DFT results

[GGA-PBEsol] intermetallic Fe3CoSn8 [P422] (remark: doubtful): unit-cell volume = 216.8 Å³, number of formula units Z = 1, volume per atom = 18.06 Å³
[r²SCAN] titanium niobium boride (TiNbB4) [Immm]: conventional cell volume = 106.7 Å³, number of formula units Z = 2
[r²SCAN] Re6Cd2O3N9 [R3]: unit cell volume (hexagonal axes) = 753.0 Å³, number of atoms in the cell = 60
[AM05] LiBiO3 [R-3c]: volume of the conventional unit cell (hexagonal axes, 30 atoms) = 362.8 Å³